Calculated properties

TiV4Ir5 (Pmma) by r²SCAN => ΔHf -0.63 eV/atom
FeNi (#12) by r²SCAN => Vzz(Fe) 3.13 ×10²¹ V/m², asymmetry parameter of the electric field gradient at Fe 0.01, Vzz(Ni) 1.64 ×10²¹ V/m², asymmetry parameter of the electric field gradient at Ni 0.44, absolute value of eQV_zz/h at the nickel nucleus 6.42 MHz, position of the highest-frequency peak in the nickel NQR spectrum 3.31 MHz
Ca2NbN3 (Cmc21) by r²SCAN => average Bader volume of Ca 13.1 Å³, average Bader volume of Nb 12.1 Å³, average Bader volume of N 19.5 Å³
C18H22CuN4O8 (#2) by r²SCAN+rVV10 => NN N–H separation 1.04 Å, NN H–C separation 1.08 Å, NN C–O separation 1.23 Å, NN N–C separation 1.33 Å, shortest C–C distance 1.38 Å, NN N–Cu separation 1.94 Å
RbTl2ReF8 (#10) by r²SCAN => energy above the hull (EAH) 72 meV atom⁻¹, cohesive energy Ec 3.96 eV/atom, crystallographic density Dx 5.54 g/cc, ΔEf with SOC -2.304 eV/atom
Sr2Cu(PO4)2 (#12), at 300 K by r²SCAN => lattice contribution to the thermal conductivity parallel to a 3.1 W/m·K, b-axis lattice thermal conductivity 3.3 W/m·K, c-axis lattice thermal conductivity 2.5 W/m·K
La2PdAl2 (C2/m) by r²SCAN => absorption cross section per unit volume of a small sphere in water from 400 to 700 nm 18 μm²/μm³, absorption cross section per unit volume of a small sphere in water from 700 to 1350 nm 5.0 μm²/μm³
Co7Ni3(115) surface (#38), outermost layer Co7Ni3, subsurface Co7Ni3 by r²SCAN => average surface energy 2.29 J/m2, average isotropic surface stress (positive = tensile) 2.3 N/m
CsKCl2F2 (I4mm) by r²SCAN shifted to the HSE06 gap => refractive index n (λ → ∞) 1.64, electronic dielectric constant 2.70, n(589 nm) 1.68, optical birefringence (λ → ∞) 0.462, refractive-index anisotropy at 589 nm 0.531, direct absorption onset at α = 1 μm⁻¹ 4.65 eV
Bi2VSbO8 (I-4), 1 + 1 superlattice by mBJ => calculated band gap 3.04 eV
La2Pt6Al (#164) by r²SCAN => interband contribution to ε2 at 3 eV 16, interband contribution to ε2 at 5 eV 8.5
YSnF7 (#4) by r²SCAN => electron polaron coupling constant α 4.82, polaron binding energy for electrons 248 meV, electron-polaron mass m_pol 2.9 mₑ, hole Fröhlich coupling constant 24.7, mean energy of the longitudinal polar phonons 48 meV
CoNi4Rh4 (#139) by r²SCAN + SOC => orbital magnetic moment of cobalt with spins along c 0.073 μB, orbital magnetic moment of nickel with spins along c 0.055 μB, orbital magnetic moment of cobalt with spins along the a axis 0.070 μB, orbital magnetic moment of nickel with spins along the a axis 0.052 μB
BiGeTe2 (#166) by PBEsol => lowest zone-centre optic mode frequency (negative when imaginary) 50.24 cm^-1
Ca3Ga3TaSi2O14 (P321) by HSE06 => ΔHf -2.77 eV/atom
ZnMn2CrO6 (P1) by r²SCAN+U => net spin moment 1.00 Bohr magnetons per atom